orthorhombic LaSiP in Cmcm by r2SCAN meta-GGA -> absorptive part of the interband relative permittivity at 3 eV 12, absorptive part of the interband relative permittivity at 5 eV 9.8
hexagonal Hf3Ni2CuZn3 in P-62m by r2SCAN meta-GGA -> absorptive part of the interband relative permittivity at 0.5 eV 51, absorptive part of the interband relative permittivity at 0.75 eV 40, absorptive part of the interband relative permittivity at 1 eV 23, absorptive part of the interband relative permittivity at 1.25 eV 22, absorptive part of the interband relative permittivity at 1.5 eV 20, absorptive part of the interband relative permittivity at 2 eV 28
monoclinic Ni3Te2 in P21/m by r2SCAN meta-GGA -> absorptive part of the interband relative permittivity at 3 eV 8.6, absorptive part of the interband relative permittivity at 5 eV 7.6
trigonal Ti2FeCo3 in P-3m1 by r2SCAN meta-GGA -> absorptive part of the interband relative permittivity at 0.5 eV 55, absorptive part of the interband relative permittivity at 0.75 eV 29, absorptive part of the interband relative permittivity at 1 eV 16, absorptive part of the interband relative permittivity at 1.25 eV 13, absorptive part of the interband relative permittivity at 1.5 eV 18, absorptive part of the interband relative permittivity at 2 eV 26
tetragonal Yb2InGe2 in P4/mbm by r2SCAN meta-GGA -> absorptive part of the interband relative permittivity at 0.5 eV 38, absorptive part of the interband relative permittivity at 0.75 eV 56, absorptive part of the interband relative permittivity at 1 eV 31, absorptive part of the interband relative permittivity at 1.25 eV 20, absorptive part of the interband relative permittivity at 1.5 eV 23, absorptive part of the interband relative permittivity at 2 eV 17
tetragonal ScCo2IrB in P4/mmm by r2SCAN meta-GGA -> absorptive part of the interband relative permittivity at 0.5 eV 23, absorptive part of the interband relative permittivity at 0.75 eV 26, absorptive part of the interband relative permittivity at 1 eV 27, absorptive part of the interband relative permittivity at 1.25 eV 20, absorptive part of the interband relative permittivity at 1.5 eV 24, absorptive part of the interband relative permittivity at 2 eV 23
NiAs-type IrSn by r2SCAN meta-GGA -> absorptive part of the interband relative permittivity at 3 eV 7.2, absorptive part of the interband relative permittivity at 5 eV 12
monoclinic Ca3Pd2P4 in C2/m by r2SCAN meta-GGA -> absorptive part of the interband relative permittivity at 3 eV 11, absorptive part of the interband relative permittivity at 5 eV 6.5